DFT results

At the DFT (PBEsol) level, Nb2Si (P63/mmc) shows a unit cell volume (Z = 2) of 95.37 Å³.

According to AM05, K2ICl (P4/mmm) has a unit cell volume of 158.9 Å³, a number of formula units Z of 1 and a volume per atom of 39.74 Å³.

At the r2SCAN+D3(BJ) level, MnPdO4 (C2/m) shows a unit cell volume (12 atoms) of 131.5 Å³.

At the DFT (PBEsol) level, ordered Mg0.5Zn0.5O (P3m1) shows a unit cell volume of 47.29 Å³ and a number of atoms in the cell of 4.

At the r2SCAN+rVV10 level, MgIn2HfSe4 (P2/m) shows a unit cell volume (8 atoms) of 199.5 Å³ and a volume per atom of 24.94 Å³.

At the DFT (PBEsol) level, InGa2As3 (Imm2) shows a unit cell volume of 292.5 Å³ and a number of formula units Z of 2.

At the DFT (r2SCAN) level, Co2Rh5Pt2 (C2/m) shows a unit cell volume of 246.4 Å³ and a number of atoms in the cell of 18.

At the DFT (PBEsol) level, Zn4BiTeSBr (I-4m2) shows a unit cell volume of 363.4 Å³ and a number of atoms in the cell of 16.

According to PBE+D3, orthorhombic CuGeO3 has a unit cell volume (10 atoms) of 123.2 Å³.

According to DFT (r2SCAN), CaZnPH (R-3m) has a unit cell volume (hexagonal axes, Z = 6) of 398.8 Å³.

At the DFT (r2SCAN) level, LaAlWO6 (P312) shows a unit cell volume (9 atoms) of 115.2 Å³.

At the PET-OMat-S (machine-learned potential) level, Y2InSn2 (P4/mbm) shows a unit cell volume (Z = 2) of 271.5 Å³.

According to optB86b-vdW, PdAuNiSn2 (P3m1) has a unit cell volume (Z = 1) of 92.73 Å³.

According to PET-OMAD-S (machine-learned potential), Ca2ZnAsSb (Cmc21) has a unit cell volume (Z = 4) of 494.9 Å³.

According to DFT (r2SCAN), Mg3Au2Al5 (C2/m) has a unit cell volume of 1468 Å³ and a number of formula units Z of 8.

At the DFT (r2SCAN) level, Hf3Nb2AlSn3 (P63/mcm) shows a unit cell volume (Z = 2) of 356.8 Å³.

At the DFT (r2SCAN) level, Ga3O4 (C2/m) shows a unit cell volume of 319.5 Å³ and a number of atoms in the cell of 28.

At the optPBE-vdW level, HfRuNiZn (Pmmm) shows a unit cell volume of 58.96 Å³ and a number of formula units Z of 1.

At the r2SCAN+SOC level, Mg2Zn4S5Te (P3) shows a unit cell volume (Z = 1) of 263.5 Å³.

According to DFT (LDA), TiNb2Mo (F-43m) has a unit cell volume of 256.3 Å³, a number of formula units Z of 4 and a volume per atom of 16.02 Å³.

According to hybrid DFT (HSE06), Zn2GeO4 (R-3) has a unit cell volume (hexagonal axes) of 1691 Å³ and a number of formula units Z of 18.

According to WC, ScAlN2 (P-4m2) has a unit cell volume of 49.17 Å³ and a number of formula units Z of 1.

At the HISS level, HfZr3GaSi (C2) shows a unit cell volume of 236.1 Å³ and a number of atoms in the cell of 12.

According to DFT (r2SCAN), TlTaSe2 (P-6m2) has a unit cell volume (Z = 1) of 94.72 Å³ and a volume per atom of 23.68 Å³.